First-principles data

1. RbSrPO₄ (Pnma): r²SCAN stiffness coefficient c11 134 GPa, stiffness coefficient c12 38.3 GPa, stiffness coefficient c13 25.2 GPa, stiffness coefficient c22 117 GPa, stiffness coefficient c23 50.1 GPa, stiffness coefficient c33 106 GPa
2. TiFeRuSn (F-43m): r²SCAN stiffness coefficient c11 314 GPa, stiffness coefficient c12 109 GPa, stiffness coefficient c44 112 GPa
3. Bi₂CoPtO₈ (Cmmm): r2SCAN+U stiffness coefficient c44 76.9 GPa, stiffness coefficient c55 74.8 GPa, stiffness coefficient c66 25.0 GPa
4. YbB₆ (Pm-3m): r²SCAN stiffness coefficient c11 466 GPa, stiffness coefficient c12 8.2 GPa, stiffness coefficient c44 42.2 GPa; vs observed: C11 335 GPa (single crystal, 200 K, ultrasonic), C12 81 GPa (single crystal, 200 K, ultrasonic), C44 41 GPa (single crystal, 200 K, ultrasonic)
5. Tm₂Ni₁₂P₇ (P-6): r²SCAN stiffness coefficient c11 309 GPa, stiffness coefficient c12 148 GPa, stiffness coefficient c13 130 GPa, stiffness coefficient c33 281 GPa, stiffness coefficient c44 73.8 GPa
6. C₁₄H₂₈CoN₂O₁₆P₄ (P-1): r2SCAN+rVV10 stiffness coefficient c45 -0.4 GPa, stiffness coefficient c46 0.3 GPa, stiffness coefficient c56 -1.0 GPa
7. trirutile CoTa₂O₆: r2SCAN+U stiffness coefficient c11 264 GPa, stiffness coefficient c12 178 GPa, stiffness coefficient c13 151 GPa, stiffness coefficient c33 387 GPa, stiffness coefficient c44 83.7 GPa, stiffness coefficient c66 193 GPa
8. HfNb₂Si₂ (P4/mbm): r²SCAN stiffness coefficient c11 382 GPa, stiffness coefficient c12 93.6 GPa, stiffness coefficient c13 105 GPa, stiffness coefficient c33 321 GPa, stiffness coefficient c44 133 GPa, stiffness coefficient c66 122 GPa
9. MnCr₂SbO₈ (Cmmm): r2SCAN+U stiffness coefficient c44 133 GPa, stiffness coefficient c55 121 GPa, stiffness coefficient c66 43.8 GPa
10. VB₂O₄ (C2/c): r2SCAN+U stiffness coefficient c44 169 GPa, stiffness coefficient c55 126 GPa, stiffness coefficient c66 136 GPa, stiffness coefficient c15 -23.1 GPa, stiffness coefficient c25 24.4 GPa, stiffness coefficient c35 -32.9 GPa
11. RbCr₅Se₈ (C2/m): r²SCAN stiffness coefficient c44 32.3 GPa, stiffness coefficient c55 26.1 GPa, stiffness coefficient c66 34.2 GPa, stiffness coefficient c15 3.9 GPa, stiffness coefficient c25 5.8 GPa, stiffness coefficient c35 12.0 GPa
12. VSb₃(PO₄)₆ (P1): r2SCAN+U stiffness coefficient c24 8.6 GPa, stiffness coefficient c25 0.8 GPa, stiffness coefficient c26 0.4 GPa, stiffness coefficient c34 0.0 GPa, stiffness coefficient c35 1.0 GPa, stiffness coefficient c36 0.0 GPa
13. Ga₂SnBi (P2₁/m): r2SCAN+rVV10 (remark: elastically unstable) stiffness coefficient c11 62.8 GPa, stiffness coefficient c12 45.9 GPa, stiffness coefficient c13 52.0 GPa, stiffness coefficient c22 60.0 GPa, stiffness coefficient c23 43.0 GPa, stiffness coefficient c33 53.8 GPa
14. Zr₂Ni₉In (P4/mmm): r²SCAN stiffness coefficient c11 254 GPa, stiffness coefficient c12 148 GPa, stiffness coefficient c13 147 GPa, stiffness coefficient c33 254 GPa, stiffness coefficient c44 109 GPa, stiffness coefficient c66 105 GPa
15. NbCrPt₆ (P4/mmm): r²SCAN stiffness coefficient c11 346 GPa, stiffness coefficient c12 199 GPa, stiffness coefficient c13 198 GPa, stiffness coefficient c33 346 GPa, stiffness coefficient c44 128 GPa, stiffness coefficient c66 135 GPa
16. MnFe₂CuN (P4/mmm): r²SCAN stiffness coefficient c11 322 GPa, stiffness coefficient c12 144 GPa, stiffness coefficient c13 81.2 GPa, stiffness coefficient c33 319 GPa, stiffness coefficient c44 27.6 GPa, stiffness coefficient c66 65.9 GPa